LDA predicts that Cu$_{6}$Br$_{2}$FI$_{3}$ (P31m, #157) has a cell volume V (12 atoms) of 266.0 Å³ and a volume per atom of 22.17 Å³.

PBEsol gives NbMoCo$_{2}$Si$_{2}$ (Pmn2$_{1}$, #31) a cell volume V of 152.8 Å³, a number of formula units Z of 2 and a volume per atom of 12.73 Å³.

r2SCAN predicts that Zn$_{2}$Si$_{2}$O$_{3}$(PO$_{4}$)$_{2}$ (C2, #5) has a cell volume V (34 atoms) of 487.6 Å³.

HSE06 gives BaSiF$_{6}$ (R$\bar{3}$m, #166) a cell volume V (hexagonal axes) of 318.6 Å³ and a number of formula units Z of 3.